Within PBEsol, harmonic, KTl (space group P6̄2m, #189) is found to have a ratio of the lowest phonon gap's upper edge to its lower (1 if there is no gap) by PBEsol of 1, a zero-point energy by PBEsol of 11.5 meV per atom, a vibrational entropy at 298 K by PBEsol of 116.8 J/(mol K) and a harmonic heat capacity at 298 K by PBEsol of 49.4 J/(mol K).

B₂F₂O₃Sn (space group P3, #143) (element: Sn) was studied in a learned potential, harmonic, at constant volume, on a structure that the potential relaxed and DFT didn't, where its harmonic heat capacity at 298 K by a learned potential equals 124.0 J/(mol K).

Li₂Mo₂N₄Zn (space group R3̄m, #166) was studied in r2SCAN, harmonic, where its ratio of the lowest phonon gap's upper edge to its lower (1 if there is no gap) by r2SCAN equals 1.06, its zero-point energy by r2SCAN equals 82.5 meV per atom and its vibrational entropy at 298 K by r2SCAN equals 125.1 J/(mol K).

HfO₆Ra₂W (space group I4/mmm, #139) was studied in harmonic phonons (r2SCAN+U, with PBEsol+U's Born charges), where its ratio of the lowest phonon gap's upper edge to its lower (1 if there is no gap) by r2SCAN+U equals 1.05, its zero-point energy by r2SCAN+U equals 53.1 meV per atom, its vibrational entropy at 298 K by r2SCAN+U equals 250 J/(mol K) and its harmonic heat capacity at 298 K by r2SCAN+U equals 207 J/(mol K).

MoPt₂ (space group Immm, #71) was studied in GGA-PBEsol, where its lowest optical phonon at the zone centre (negative if imaginary) equals 110.9 cm⁻¹, its mean linear thermal expansion coefficient at 300 K equals 7.587 10⁻⁶/K, its mean Grüneisen parameter at 300 K equals 2.587, its heat capacity at constant pressure at 300 K equals 73.98 J/(mol K) and its entropy at 298.15 K equals 105.57 J/(mol K).

O3-NaO₂Sc was studied in r2SCAN, quasi-harmonic to first order, at constant pressure, with the electrons' part, if any, where its heat capacity at constant pressure at 300 K by r2SCAN equals 81.6 J/(mol K).

ordered Ga₀.₇₅Al₀.₂₅P (space group P3m1, #156) was studied in GGA-PBEsol, where its lowest optical phonon at the zone centre (negative if imaginary) equals 61.08 cm⁻¹, its mean linear thermal expansion coefficient at 300 K equals 4.182 10⁻⁶/K, its thermal expansion coefficient across the c axis at 300 K equals 4.211 10⁻⁶/K, its thermal expansion coefficient along the c axis at 300 K equals 4.122 10⁻⁶/K, its mean Grüneisen parameter at 300 K equals 0.602 and its heat capacity at constant pressure at 300 K equals 43.18 J/(mol K).

Within PBEsol, quasi-harmonic to first order, at constant pressure, with the electrons' part, if any, B₄CoNp (space group Pbam, #55) is found to have a heat capacity at constant pressure at 300 K by PBEsol of 105.0 J/(mol K).